DFT results

orthorhombic MoYO3 (Pnma) by HSE06 hybrid DFT => max. abs. magnetic moment per Mo atom (within atomic spheres) 1.62 μB
monoclinic HgPtBa4I2 (P2/m) by HSE06 hybrid DFT => max. abs. magnetic moment per Hg atom (within atomic spheres) 0.25 μB